Simulation summary

Within r2SCAN meta-GGA, hexagonal Zr6CrIn2 (P-62m, hexagonal) is found to have a volume of the unit cell (Z = 1) of 200.8 Å³.
orthorhombic Eu2CdAs2 (Cmc21, orthorhombic) was studied in r2SCAN+rVV10, where its volume of the unit cell (Z = 4) equals 532.6 Å³.
Within TM, hexagonal PtNi3Si2 (P-6m2, hexagonal) is found to have a volume of the unit cell of 70.40 Å³ and a number of formula units Z of 1.
Within r2SCAN+rVV10, orthorhombic Ba6Sb3O (Cmc21, orthorhombic) is found to have a volume of the unit cell of 1749 Å³ and a number of formula units Z of 4.